La5As4Te [C2/m, no. 12] | r2SCAN+rVV10 | unscreened Drude plasma frequency ħω_p: 2.89 eV | smallest principal Drude plasma energy ħω_p: 2.73 eV | lowest volume plasmon energy Ep: 0.92 eV | width of the transparency window above the plasmon: 0.52 eV | absorptance averaged over the solar spectrum in the opaque limit: 67 % | visible transmittance T_vis at a film thickness of 10 nm: 46 %
Ca2WO5 [C2, no. 5] | r2SCAN meta-GGA | spontaneous polarisation: 33.4 μC/cm² | barrier height for polarisation switching, upper bound: 29.2 meV per atom | upper limit on the depth of the polar energy well: 29.2 meV per atom | ideal polarisation reversal field (upper limit): 15.0 MV/cm | energy of the nonpolar reference structure relative to the polar phase: 29.2 meV per atom
ScZrAu2Ga2(10-10) surface [P-6m2, no. 187], top layer a half-occupied layer of Au, then 2 Ga and, on the other side, top layer a half-occupied layer of Au, then ScZr | r2SCAN meta-GGA | γ_avg: 1.77 J/m2 | directionally averaged mean tensile surface stress f: 1.8 N/m
YHf2Co9 [R-3m, no. 166] | r2SCAN+SOC | MAE/V: 1.40 MJ/m³ | magnetocrystalline anisotropy energy: 0.16 meV per magnetic atom | magnetocrystalline anisotropy field μ₀H_A: 4.2 T | magnetic hardness parameter κ: 1.60 | upper bound on (BH)_max: 137 kJ/m³ | spin contribution to the magnetization: 0.83 T
CdHgV2O6 [P1] | rev-vdW-DF2 | incompressibility: 50 GPa
K2UNp2S6 [C2/m, no. 12] | r2SCAN+rVV10 | formation energy: -1.88 eV atom⁻¹
RhSeF [P3m1, no. 156], calculated at 600 K | r2SCAN+rVV10 | single-grain lattice thermal conductivity κl (a axis, 100 nm grain): 9.4 W/(m·K) | κL ∥ b (within one 100 nm grain): 9.4 W/(m·K) | κL along c in a single 100 nm grain: 0.90 W/(m·K)
Mg2Rh5Si3 [Cmc21] | r2SCAN meta-GGA | formation energy: -0.76 eV atom⁻¹